vanadium selenide V2Se9 in C2/c by r2SCAN+rVV10 shifted to the HSE06 gap => refractive index at 589 nm (along b) 3.16, refractive index at 589 nm (nearly perpendicular to the bc plane) 3.34, refractive index at 589 nm (at 7° from c) 4.40
NaCeSn2Br8 in P2/m by r2SCAN+U shifted to the HSE06 gap => refractive index at 589 nm (at 35° from a) 2.01, refractive index at 589 nm (along b) 2.03, refractive index at 589 nm (at 36° from c) 2.04
lead holmium indium bromide PbHoInBr6 in P-31c by r2SCAN+rVV10 shifted to the HSE06 gap => refractive index at 589 nm (across c) 2.16, refractive index at 589 nm (along c) 2.11
rubidium beryllium chloride RbBeCl3 in C2/m by r2SCAN+rVV10 shifted to the HSE06 gap => refractive index at 589 nm (at 43° from a) 1.65, refractive index at 589 nm (at 44° from c) 1.67, refractive index at 589 nm (along b) 1.67
rubidium scandium tin bromide RbScSnBr6 in P312 by r2SCAN+rVV10 shifted to the HSE06 gap => refractive index at 589 nm (across c) 2.07, refractive index at 589 nm (along c) 1.93
copper iron vanadium oxide CuFe2V3O12 in P-1 by r2SCAN+U shifted to the HSE06 gap => refractive index at 589 nm (at 20° from c) 2.21, refractive index at 589 nm (at 44° from a) 2.74, refractive index at 589 nm (at 44° from b) 3.35
CsNaPH in P3m1 by r2SCAN+rVV10 shifted to the HSE06 gap => refractive index at 589 nm (across c) 2.43, refractive index at 589 nm (along c) 2.20
Sn3(PO4)F3 in R3 by r2SCAN shifted to the HSE06 gap => refractive index at 589 nm (across c) 1.89, refractive index at 589 nm (along c) 1.88
rubidium lithium neptunium oxide RbLiNpO3 in Cmcm by r2SCAN shifted to the HSE06 gap => refractive index at 589 nm (along a) 2.25, refractive index at 589 nm (along b) 1.78, refractive index at 589 nm (along c) 1.95
Rb2MgI2Cl2 in I4/mmm by r2SCAN+rVV10 shifted to the HSE06 gap => refractive index at 589 nm (across c) 1.80, refractive index at 589 nm (along c) 1.85
C17H15NO in P-1 by r2SCAN+rVV10 shifted to the HSE06 gap => refractive index at 589 nm (at 46° from c) 1.66, refractive index at 589 nm (at 41° from b) 1.96, refractive index at 589 nm (at 46° from a) 2.08
SrB2S4 in P21/c by r2SCAN shifted to the HSE06 gap => refractive index at 589 nm (at 49° from a) 2.25, refractive index at 589 nm (at 29° from c) 2.29, refractive index at 589 nm (along b) 2.32
Rb3BS3 in P21/c by r2SCAN+rVV10 shifted to the HSE06 gap => refractive index at 589 nm (at 48° from c) 1.87, refractive index at 589 nm (along b) 1.88, refractive index at 589 nm (at 35° from a) 1.97
rubidium potassium zinc oxide Rb2K4Zn2O5 in C2/m by r2SCAN shifted to the HSE06 gap => refractive index at 589 nm (at 43° from c) 1.70, refractive index at 589 nm (along b) 1.79, refractive index at 589 nm (at 41° from a) 1.81
C7H3Br2NO in P-1 by r2SCAN+rVV10 shifted to the HSE06 gap => refractive index at 589 nm (at 36° from a) 1.57, refractive index at 589 nm (at 41° from b) 2.07, refractive index at 589 nm (at 40° from c) 2.16
CaSbF5 in Pbcm by r2SCAN shifted to the HSE06 gap => refractive index at 589 nm (along a) 1.64, refractive index at 589 nm (along b) 1.64, refractive index at 589 nm (along c) 1.70